First-principles data

Q: What does r2SCAN give for W3Ru (Immm)?
A: The volume of the unit cell (8 atoms) is 123.4 Å³.

Q: What does r2SCAN give for RbKH₄N₂ (#6)?
A: The volume of the unit cell (8 atoms) is 113.2 Å³ and the volume per atom is 14.15 Å³.

Q: What does PBEsol give for CdAl₄P₄S (#8)?
A: The cell volume V (20 atoms) is 422.9 Å³.

Q: What does BLYP give for VRh (#221)?
A: The unit-cell volume (Z = 1) is 29.55 Å³ and the volume per atom is 14.77 Å³.

Task: estimate the PBE result for BeP₂O₆ (#24).
Answer: volume of the conventional unit cell (36 atoms) 615.6 Å³

Q: What does r2SCAN give for LaH(CN₂) (#11)?
A: The unit-cell volume is 131.2 Å³ and the number of atoms in the cell is 10.

Q: What does PBEsol+D3(BJ) give for ZnGa₂SiN₄ (#121)?
A: The volume of the conventional unit cell (16 atoms) is 173.5 Å³.

Task: estimate the HSE06 result for Nb5WCo4 (P4/mmm).
Answer: unit cell volume 144.3 Å³ and number of formula units Z 1

Task: estimate the PET-OMat-S+D3(BJ) (machine-learned potential) result for Sc₅InAlN₇ (#160).
Answer: unit cell volume (hexagonal axes) 462.4 Å³, number of atoms in the cell 42 and volume per atom 11.01 Å³

Task: estimate the r²SCAN+rVV10 result for Hg2(S2)(SO4) (C2).
Answer: volume of the conventional unit cell (18 atoms) 303.8 Å³

Task: estimate the HISS result for LaCu₂GeSi (#107).
Answer: unit cell volume (10 atoms) 175.7 Å³

Q: What does LDA give for Zr₃AlS (#63)?
A: The unit cell volume (Z = 4) is 381.7 Å³.